Na$_{2}$RbB$_{6}$O$_{10}$Br (space group Pnma, #62); r²SCAN with spin–orbit coupling; hole-band spin splitting: 0.00 meV; linear-in-k valence-band spin-splitting parameter: 0.00 eV Å; spin splitting Δ$_{CB}$: 0.00 meV; linear spin-splitting coefficient of the conduction band: 0.00 eV Å